Computed values

[r2SCAN] Sr3Ga2Ge4 in C2/m: energy above hull = 27 meV/atom, cohesive energy = 3.54 eV/atom, states at Fermi level = 0.41 per eV per atom, unenhanced Sommerfeld coefficient = 8.73 mJ/(mol K²), density = 5.08 g/cm³
[r2SCAN] tetragonal ZnAu₂MgSr in I4̄m2, No. 119: energy above hull = 8 meV/atom, cohesive energy = 2.98 eV/atom, states at Fermi level = 0.45 per eV per atom, unenhanced Sommerfeld coefficient = 5.30 mJ/(mol K²), density = 8.51 g/cm³, formation energy with spin-orbit coupling = -0.634 eV/atom
[r2SCAN] monoclinic SrSO₄ in P2₁/c, No. 14: isochoric heat capacity (50 K) = 23.4 J/(mol K), isochoric heat capacity (100 K) = 52.8 J/(mol K), isochoric heat capacity (200 K) = 81.6 J/(mol K), isochoric heat capacity (298 K) = 100.2 J/(mol K), isochoric heat capacity (600 K) = 129.0 J/(mol K), isochoric heat capacity (1000 K) = 141.0 J/(mol K); vs measured: SrSO4 (celestite, Pnma): heat capacity 100 J/(mol K)
[r2SCAN] rhombohedral Ga₂Zn₃Se₆ in R3, No. 146: isochoric heat capacity (50 K) = 92 J/(mol K), isochoric heat capacity (100 K) = 182 J/(mol K), isochoric heat capacity (200 K) = 243 J/(mol K), isochoric heat capacity (298 K) = 260 J/(mol K), isochoric heat capacity (600 K) = 271 J/(mol K), isochoric heat capacity (1000 K) = 273 J/(mol K)
[PET-MAD, harmonic, at constant volume, on a structure that the potential relaxed and DFT didn't] orthorhombic Zn₂Ca₃O₅ in Pbam, No. 55: harmonic heat capacity at 298 K by a learned potential = 207 J/(mol K)
[r2SCAN+rVV10] Ba3Pt2Sb3 in Cmcm: energy above hull = 26 meV/atom, cohesive energy = 4.50 eV/atom, states at Fermi level = 0.24 per eV per atom, unenhanced Sommerfeld coefficient = 4.48 mJ/(mol K²), density = 7.77 g/cm³, formation energy with spin-orbit coupling = -1.065 eV/atom
[r2SCAN] trigonal Y₄CNS₂ in P3̄m1, No. 164: energy above hull = 60 meV/atom, cohesive energy = 6.15 eV/atom, states at Fermi level = 0.25 per eV per atom, unenhanced Sommerfeld coefficient = 4.72 mJ/(mol K²), density = 4.99 g/cm³
[PBEsol+DMFT] trigonal W₃VCN₃ in P3m1, No. 156, (112̄0) slab, 4.3 Å thick layer: electronic heat capacity coefficient γ = 21.760 mJ/(mol K²)